First-principles data

- Sn$_{2}$HfS$_{3}$Se$_{3}$ [P3m1]: r²SCAN+D3(BJ)-ATM electron effective mass 0.45 electron masses
- Ba$_{3}$In$_{2}$O$_{6}$ [I4/mmm], +2% [110] uniaxial strain, lateral dimensions fixed: DFT (PBEsol) (remark: without LO-TO splitting) highest zone-center phonon 558 cm⁻¹
- La2Pd3GaAl4 [P-4m2]: DFT (r2SCAN) elastic constant (C11) 141 GPa, elastic constant (C12) 64.7 GPa, elastic constant (C13) 88.2 GPa, elastic constant (C33) 122 GPa, elastic constant (C44) 31.5 GPa, elastic constant (C66) 15.1 GPa
- Co$_{2}$Ti$_{3}$V(PO$_{4}$)$_{6}$ [R3]: r²SCAN+U shear modulus 58 GPa, Young's modulus 154 GPa
- KHg(CN)2Cl·H2O [Pnma]: r²SCAN+rVV10 shifted to the HSE06 gap refractive index at 589 nm (along a) 1.70, refractive index at 589 nm (along b) 1.67, refractive index at 589 nm (along c) 1.82
- Tl$_{2}$Cd$_{2}$ZnS$_{4}$ [Ibam]: r²SCAN+rVV10 formation energy -0.64 eV per atom
- VOI$_{2}$ [Immm]: r²SCAN+U+rVV10 states at the Fermi level 0.089 per eV per atom
- akimotoite (MgSiO3) [R-3]: BLYP elastic constant C33 326 GPa, elastic constant C44 83.4 GPa, elastic constant C66 136 GPa; vs experiment: C33 = 382 GPa (ilmenite structure, 298 K), C44 = 106 GPa (ilmenite structure, 298 K), C66 = 152 GPa (ilmenite, single crystal)